Calculations on Hf3TaS2Te6 (space group P2/m) with r2SCAN+D3(BJ) yield a cell volume of 335.6 Å³, a number of formula units Z of 1 and a volume per atom of 27.97 Å³.

Calculations on RbIBr2 (rubidium dibromoiodide) (space group R-3m, #166) with DFT-LDA yield a unit cell volume (hexagonal axes) of 586.7 Å³ and a number of atoms in the cell of 12.

With OFR2, we obtain for K5H4F (space group R-3m, #166) a unit cell volume (hexagonal axes) of 626.3 Å³ and a number of atoms in the cell of 30.

Calculations on Lu2Pd2Pb (space group P4/mbm, #127) with r2SCAN meta-GGA yield a volume of the unit cell (Z = 2) of 214.0 Å³.

With MACE-MPA-0+D3(BJ) (machine-learned potential), we obtain for Li2Ga2SeTe3 (space group C2, #5) a cell volume of 434.0 Å³ and a number of atoms in the cell of 16.

Calculations on NaSbSe2 (space group R3m, #160) with PET-OMAD-S (machine-learned potential) yield a volume of the conventional unit cell (hexagonal axes, Z = 3) of 310.0 Å³.

With HSEsol, we obtain for Sr2CdTeO6 (space group P21/c, #14) a unit cell volume of 267.0 Å³, a number of formula units Z of 2 and a volume per atom of 13.35 Å³.

Calculations on MoTe2O7 (space group P21/c) with r2SCAN meta-GGA yield a unit cell volume of 600.0 Å³ and a number of atoms in the cell of 40.